SnNbO₄ (P2₁3) by r2SCAN meta-GGA -> density 5.201 g/cm³, mean distance to the nearest neighbour 1.876 Å, lattice constant a 7.060 Å, mean distance from the Nb site to its 4 nearest neighbours 1.845 Å
glassy Si₀.₈Ge₀.₁₂P₀.₀₈O₂.₀₄ by r²SCAN+rVV10 (remark: a learned potential made the glass; the cells have voids) -> density 2.39 g/cm³
Zn2AsCl (I-42d) by r²SCAN+rVV10 -> density 4.38 g/cm³, energy above competing phases 45 meV/atom, cohesive energy 2.55 eV/atom
SnSi9 (P21) by r2SCAN meta-GGA -> density 2.89 g/cm³, energy above competing phases 54 meV/atom, cohesive energy 4.47 eV/atom
In₉Zn₂MgAs₃Se₁₂ (P1) by r²SCAN+rVV10 -> density 4.93 g/cm³, cohesive energy 3.29 eV/atom
amorphous Nb47Ti38Si15 oxide by r²SCAN+rVV10 (remark: a learned potential made the glass) -> density 3.86 g/cm³
Tl₂Hf₈C₇ (R3̄m) by r²SCAN+rVV10 -> density 13.00 g/cm³, energy above competing phases 54 meV/atom, cohesive energy 7.52 eV/atom, states at Fermi level 0.41 per eV per atom
Ta₄Zn₂LaBa₅O₁₈ (P3) by r2SCAN meta-GGA -> density 8.01 g/cm³, energy above competing phases 62 meV/atom, cohesive energy 6.42 eV/atom, states at Fermi level 0.23 per eV per atom
TaCsS₃ (P2₁) by r²SCAN+rVV10 -> density 4.91 g/cm³, energy above competing phases -42 meV/atom, cohesive energy 5.04 eV/atom
PdNiSi (P6̄2m) by r2SCAN meta-GGA -> density 8.60 g/cm³, energy above competing phases 41 meV/atom, cohesive energy 5.08 eV/atom, states at Fermi level 0.23 per eV per atom
SrSe2 (C2/c) by HSE06 hybrid DFT -> density 4.616 g/cm³, mean distance to the nearest neighbour 2.655 Å, lattice constant a 9.586 Å, lattice constant b 4.756 Å, lattice constant c 8.867 Å, β of the conventional cell 119.1 °
glassy Si₀.₈₃Zn₀.₁₇O₁.₈₃ by r²SCAN+rVV10 (remark: a learned potential made the glass) -> density 2.533 g/cm³, Young's modulus 62.283 GPa, mean coordination of the cations 3.976, mean bond length 1.682 Å, formation energy -2.775 eV/atom
Ti₂GeWN₆ (P2₁/c) by r2SCAN meta-GGA -> density 6.84 g/cm³, cohesive energy 5.86 eV/atom, states at Fermi level 0.09 per eV per atom
glassy Sn₀.₆₆Ga₀.₁₈In₀.₁₆O₁.₈₃ by r²SCAN+rVV10 (remark: a learned potential made the glass) -> density 6.437 g/cm³, Young's modulus 125.486 GPa, mean coordination of the cations 5.616, mean bond length 2.053 Å, formation energy -1.789 eV/atom
glassy Al₀.₆Hf₀.₄OxNy (N/(N+O) = 0.3) by r²SCAN+rVV10 (remark: a learned potential made the glass) -> density 6.275 g/cm³, Young's modulus 175.105 GPa, mean coordination of the cations 5.017, mean bond length 1.976 Å, formation energy -2.797 eV/atom
AlPt₂Fe₃ (P2/m) by r2SCAN meta-GGA -> density 11.97 g/cm³, energy above competing phases 112 meV/atom, cohesive energy 5.22 eV/atom, states at Fermi level 0.52 per eV per atom